YRhAuCd in Pmmm | MACE-MPA-0 (machine-learned potential) | mean atomic volume 19.6 A^3/atom
Lu3GeSe2 in Immm | PET-OMAD-S (machine-learned potential) | mean atomic volume 22.5 A^3/atom
Dy2GeI2 in P-3m1 | r2SCAN+rVV10 | mean atomic volume 32.2 A^3/atom
ordered K0.5Na0.5InIBr in P2/m | LDA | mean atomic volume 34.1 A^3/atom